Ce2AsO2 [P63/mmc] was studied in r2SCAN, where its unit-cell volume (Z = 2) equals 191.4 Å³.
Within PBE, FeInLi₂Se₄ [F222] is found to have a conventional cell volume (32 atoms) of 668.0 Å³ and a volume per atom of 20.88 Å³.